According to r2SCAN+rVV10, rock-salt mercury polonide has a unit cell volume (8 atoms) of 238.5 Å³ and a volume per atom of 29.81 Å³.
At the DFT (r2SCAN) level, the Sc-Zr-Pd-Pt compound Sc$_2$ZrPdPt$_2$ in C2/c shows a unit-cell volume of 449.9 Å³, a number of atoms in the cell of 24 and a volume per atom of 18.75 Å³.
According to DFT-PBEsol, Rh3In4 in R-3m has a volume of the conventional unit cell (hexagonal axes, Z = 3) of 378.8 Å³ and a volume per atom of 18.04 Å³.
At the DFT (r2SCAN) level, indium monosulfide (InS) in Pnnm shows a unit cell volume (8 atoms) of 198.8 Å³.
According to DFT-PBEsol, the indium vanadium nitride In$_3$V$_3$N$_8$ in P$\bar{6}$ has a volume of the conventional unit cell (Z = 1) of 206.1 Å³ and a volume per atom of 14.72 Å³.
At the PET-OMAD-S (machine-learned potential) level, Al$_5$N$_3$PAs in R3m shows a unit cell volume (hexagonal axes) of 425.5 Å³ and a number of atoms in the cell of 30.
At the SevenNet-l3i5 (machine-learned potential) level, W2ZnAl in P4/mmm shows a cell volume (4 atoms) of 60.75 Å³.
At the DFT-PBE level, CsKAgSbCl$_6$ in F$\bar{4}$3m shows a unit cell volume of 1247 Å³ and a number of atoms in the cell of 40.
According to MACE-MPA-0 (machine-learned potential), LuSbO$_4$ in P4/nbm has a unit cell volume (Z = 2) of 145.8 Å³.
According to PET-OMat-S (machine-learned potential), alpha-diplatinum silicide has a unit cell volume of 94.45 Å³ and a number of formula units Z of 2.
At the RPBE level, half-Heusler yttrium platinum antimonide shows a unit cell volume of 296.6 Å³ and a number of formula units Z of 4.
At the MACE-MPA-0+D3(BJ) (machine-learned potential) level, GeSiS4 in I-4 shows a unit cell volume (12 atoms) of 267.2 Å³ and a volume per atom of 22.27 Å³.